DFT results

| formula | space group | system | theory | remark | result |
|---|---|---|---|---|---|
| orthorhombic CaSiN₂ | - | substitutional lithium on the calcium site, site 8c at 0.24 0.51 0.57 | r2SCAN with HSE06 band edges | further charges may be stable | transition level above valence band (0/-1) 0.54 eV; transition level below conduction band (0/-1) 4.20 eV |
| HgCdTeSe | R3m | Cd vacancy | r2SCAN+rVV10 with HSE06 band edges | - | transition level above valence band (0/-1) 0.03 eV; transition level below conduction band (0/-1) 0.38 eV; transition level above valence band (-1/-2) 0.10 eV; transition level below conduction band (-1/-2) 0.30 eV |
| Ag₃PS₄ | Pmn2₁, no. 31 | substitutional fluorine on the sulfur site, site 4b at 0.22 0.66 0.57 | r2SCAN with HSE06 band edges | - | transition level above valence band (+1/-1) 1.58 eV; transition level below conduction band (+1/-1) 0.66 eV |
| NaCl-type BaSe | - | substitutional nitrogen on the selenium site | r2SCAN+rVV10 with HSE06 band edges | - | transition level above valence band (0/-1) 1.74 eV; transition level below conduction band (0/-1) 1.07 eV |
| Li₃BS₃ | Pnma, no. 62 | substitutional phosphorus on the sulfur site, site 4c at 0.3 0.25 0.16 | r2SCAN with HSE06 band edges | - | transition level above valence band (+2/+1) 0.44 eV; transition level below conduction band (+2/+1) 3.70 eV; transition level above valence band (+1/0) 1.28 eV; transition level below conduction band (+1/0) 2.85 eV; transition level above valence band (0/-1) 2.13 eV; transition level below conduction band (0/-1) 2.01 eV |
| α-KHF2 | I4/mcm | Pm on K's site | DD-RSH-CAM | 4f levels left out | transition level above valence band (+2/0) 10.68 eV; transition level below conduction band (+2/0) 3.35 eV; transition level above valence band (0/-1) 12.78 eV; transition level below conduction band (0/-1) 1.25 eV |
| RbSn2(PO4)3 | R-3 | N on O's site, site 18f at 0.09 0.86 0.7 | r2SCAN with HSE06 band edges | - | transition level above valence band (+1/0) 1.39 eV; transition level below conduction band (+1/0) 4.31 eV; transition level above valence band (0/-1) 3.16 eV; transition level below conduction band (0/-1) 2.54 eV |
| I-Cu2WS4 | I-42m | Nb on W's site | r2SCAN+rVV10 with HSE06 band edges | - | transition level above valence band (0/-1) 0.79 eV; transition level below conduction band (0/-1) 1.54 eV |
| ZrHfO₄ | P2₁, no. 4 | interstitial zirconium | HSE06 | further charges may be stable | transition level above valence band (+1/0) 4.11 eV; transition level below conduction band (+1/0) 1.63 eV |
| a-O₀.₄₅₄₅Hf₀.₁₈₁₈Si₀.₁₈₁₈N₀.₁₈₁₈ | - | lithium interstitial defect, mean over sites | r²SCAN | the same calculation in HSE06 failed its lab check in oxides; a learned potential made the glass | transition level above valence band (+1/0) 2.90 eV |
| C₆H₃Cl₂OTl | P2₁/c, no. 14 | vacancy on the carbon sublattice, site 4e at 0.46 0.19 0.6 | r2SCAN+rVV10 with HSE06 band edges | further charges may be stable | transition level above valence band (+1/0) 0.43 eV; transition level below conduction band (+1/0) 3.35 eV |
| zinc-blende ZnSe | F-43m | Br on Se's site | r2SCAN with HSE06 band edges | - | transition level above valence band (+1/0) 2.40 eV; transition level below conduction band (+1/0) 0.02 eV |
| Zn₂Si₂SbAs₃ | C2, no. 5 | vacancy on the silicon sublattice | r2SCAN with HSE06 band edges | further charges may be stable | transition level above valence band (+2/+1) 0.00 eV; transition level below conduction band (+2/+1) 1.38 eV; transition level above valence band (+1/0) 0.27 eV; transition level below conduction band (+1/0) 1.11 eV; transition level above valence band (0/-2) 0.94 eV; transition level below conduction band (0/-2) 0.44 eV |
| brannerite-type MgV2O6 | C2/m | Li on Mg's site | DD-RSH-CAM | - | transition level above valence band (+3/+2) 0.73 eV; transition level below conduction band (+3/+2) 4.65 eV |
| Ag₄K₂S₃ | C2/m, no. 12 | interstitial silver | HSE06 | - | transition level above valence band (+1/0) 0.86 eV; transition level below conduction band (+1/0) 0.02 eV |
| pyrope (Al₂Mg₃Si₃O₁₂) | - | substitutional scandium on the magnesium site | r2SCAN with HSE06 band edges | - | transition level above valence band (+1/0) 5.93 eV; transition level below conduction band (+1/0) 1.12 eV |
| 2H-ScCuO₂ | P6₃/mmc, no. 194 | substitutional cobalt on the scandium site | r2SCAN with HSE06 band edges | - | transition level above valence band (0/-1) 1.23 eV; transition level below conduction band (0/-1) 2.43 eV; transition level above valence band (-1/-2) 3.43 eV; transition level below conduction band (-1/-2) 0.23 eV |
| orthorhombic W₃Sc₂O₁₂ | - | vacancy on the oxygen sublattice, site 8d at 0.24 0.32 0.49 | r2SCAN with HSE06 band edges | - | transition level above valence band (+2/+1) 3.56 eV; transition level below conduction band (+2/+1) 2.19 eV; transition level above valence band (+1/0) 3.68 eV; transition level below conduction band (+1/0) 2.07 eV |
| MgCdTeSe | R3m | Te vacancy | r2SCAN+rVV10 with HSE06 band edges | - | transition level above valence band (+2/0) 0.30 eV; transition level below conduction band (+2/0) 1.53 eV |
| Zn₂CdMg₂Te₅ | I-4m2, no. 119 | substitutional neodymium on the cadmium site | HSE06 | 4f levels left out | transition level above valence band (+1/0) 2.20 eV; transition level below conduction band (+1/0) 0.13 eV; transition level above valence band (0/-1) 2.29 eV; transition level below conduction band (0/-1) 0.03 eV |
| Ba3NF3 | P21/m | Ba vacancy, site 2e at 0.22 0.25 0.92 | r2SCAN with HSE06 band edges | further charges may be stable | transition level above valence band (-1/-2) 0.75 eV; transition level below conduction band (-1/-2) 1.52 eV |
| YP5O14 | C2/c | S on O's site, site 8f at 0.08 0.07 0.09 | r2SCAN with HSE06 band edges | further charges may be stable | transition level above valence band (+2/+1) 1.21 eV; transition level below conduction band (+2/+1) 6.28 eV; transition level above valence band (+1/0) 1.73 eV; transition level below conduction band (+1/0) 5.77 eV |
| SnB₂O₃F₂ | P31m, no. 157 | interstitial fluorine | r2SCAN+rVV10 with HSE06 band edges | - | transition level above valence band (+1/-1) 2.00 eV; transition level below conduction band (+1/-1) 3.80 eV |
| TiBa₄Sb₄ | P4₂/nmc, no. 137 | substitutional samarium on the barium site | HSE06 | 4f levels left out | transition level above valence band (+1/0) 0.82 eV; transition level below conduction band (+1/0) 0.27 eV |